Q: What does r2SCAN with HSE06 band edges give for the Va<sub>S</sub> defect in zincblende zinc sulfide?
A: The zero phonon line (hole capture at charge +1) is 1.99 eV, the relaxation energy (hole capture at charge +1) is 1.19 eV, the mean phonon energy (hole capture at charge +1) is 17 meV, the lower bound on the Huang Rhys factor (hole capture at charge +1) is 71.7, the classical barrier to nonradiative capture (hole capture at charge +1) is 0.13 eV and the emission peak if radiative (hole capture at charge +1) is 0.80 eV.

Q: What does r2SCAN with HSE06 band edges give for the O<sub>P</sub> defect in ordered In<sub>0.5</sub>Al<sub>0.5</sub>P (I-42d, no. 122)?
A: The zero phonon line (electron capture at charge 0) is 1.22 eV, the relaxation energy (electron capture at charge 0) is 0.63 eV, the mean phonon energy (electron capture at charge 0) is 26 meV, the lower bound on the Huang Rhys factor (electron capture at charge 0) is 24.5, the classical barrier to nonradiative capture (electron capture at charge 0) is 0.14 eV and the emission peak if radiative (electron capture at charge 0) is 0.59 eV.

Q: What does r2SCAN with HSE06 band edges give for the N<sub>O</sub> defect in Bi<sub>2</sub>O<sub>2</sub>Se<sub>3</sub>Sr<sub>2</sub> (C2/m, no. 12)?
A: The zero phonon line (electron capture at charge 0) is 1.37 eV, the relaxation energy (electron capture at charge 0) is 0.52 eV, the mean phonon energy (electron capture at charge 0) is 24 meV, the lower bound on the Huang Rhys factor (electron capture at charge 0) is 21.4, the classical barrier to nonradiative capture (electron capture at charge 0) is 0.34 eV and the emission peak if radiative (electron capture at charge 0) is 0.85 eV.

Task: estimate the DD-RSH-CAM result for I on S's site in 2H-MoS2 (P63/mmc).
Answer: zero phonon line (hole capture at charge 0) 0.95 eV, relaxation energy (hole capture at charge 0) 0.11 eV, mean phonon energy (hole capture at charge 0) 32 meV, lower bound on the Huang Rhys factor (hole capture at charge 0) 3.4, classical barrier to nonradiative capture (hole capture at charge 0) 1.64 eV and emission peak if radiative (hole capture at charge 0) 0.84 eV